DFT results

Within DFT-r2SCAN, AgZn2AlO4 (No. 121) is found to have a unit cell volume of 193.8 Å³ and a number of atoms in the cell of 16.
Ruddlesden–Popper Sr3V2O7 was studied in DFT-PBE, where its unit cell volume equals 304.4 Å³, its number of atoms in the cell equals 24 and its volume per atom equals 12.68 Å³.
Within PBE+U, Li5Mn2Ni5O12 (No. 5) is found to have a unit cell volume (48 atoms) of 426.2 Å³.
Si2SSe3 (No. 5) was studied in DFT (LDA), where its unit cell volume equals 281.4 Å³, its number of formula units Z equals 2 and its volume per atom equals 23.45 Å³.
Within DFT-r2SCAN, FePdF5 (No. 2) is found to have a unit cell volume of 178.8 Å³ and a number of formula units Z of 2.
NbW3S2Se6 (No. 156) was studied in rVV10, where its unit cell volume (Z = 1) equals 251.9 Å³ and its volume per atom equals 20.99 Å³.
Within DFT-PBEsol, Pb7S2Se5 (No. 12) is found to have a unit cell volume of 770.1 Å³ and a number of atoms in the cell of 28.
Nb15VAl7SiC8 (No. 156) was studied in DFT-r2SCAN, where its unit cell volume (32 atoms) equals 457.0 Å³ and its volume per atom equals 14.28 Å³.
Within r2SCAN+rVV10, Ti2Cr2C3N (No. 166) is found to have a unit cell volume (hexagonal axes, 24 atoms) of 215.3 Å³ and a volume per atom of 8.969 Å³.
MgZn3O4 (No. 12) was studied in MACE-MPA-0 (machine-learned potential), where its unit cell volume equals 413.8 Å³, its number of formula units Z equals 4 and its volume per atom equals 12.93 Å³.
V2SeBr2 (No. 164) was studied in r2SCAN+rVV10, where its unit cell volume (5 atoms) equals 112.8 Å³.
Within WC, Cr2Ga (No. 140) is found to have a unit cell volume of 154.5 Å³ and a number of formula units Z of 4.
SrAuSnF7 (No. 7) was studied in DFT-r2SCAN, where its unit cell volume (Z = 6) equals 904.8 Å³.
Within DFT-PBE, ordered Cd0.75Hg0.25Te (No. 6) is found to have a unit cell volume (8 atoms) of 291.5 Å³.
HfNi2B2 (No. 139) was studied in DFT-r2SCAN, where its unit cell volume (Z = 2) equals 101.0 Å³.
Within DFT-r2SCAN, Cm5O4(SeO3)2Br3 (No. 12) is found to have a unit cell volume of 720.8 Å³, a number of atoms in the cell of 40 and a volume per atom of 18.02 Å³.
NaZnO (C2/m) was studied in DFT-r2SCAN, where its unit cell volume equals 210.1 Å³ and its number of atoms in the cell equals 12.
Within DFT-PBE, HfO2 (P42/nmc) is found to have a unit cell volume (6 atoms) of 66.84 Å³ and a volume per atom of 11.14 Å³.
Within optB88-vdW, pyrite-type SiP2 (No. 205) is found to have a unit cell volume of 192.5 Å³ and a number of formula units Z of 4.
ZrWAlC (P-6m2) was studied in DFT-PBEsol, where its unit cell volume (8 atoms) equals 117.9 Å³.
Within DFT-r2SCAN, U2PtC2 (No. 139) (remark: doubtful) is found to have a unit cell volume (Z = 2) of 158.9 Å³.
Lu2MgS4 (No. 62) was studied in DFT-r2SCAN, where its unit cell volume equals 612.4 Å³ and its number of formula units Z equals 4.
TiCo (No. 123) was studied in RPBE, where its unit cell volume equals 27.31 Å³ and its number of atoms in the cell equals 2.
AlSb3S2Se4 (No. 8) was studied in DFT-HSE06, where its unit cell volume (20 atoms) equals 762.7 Å³.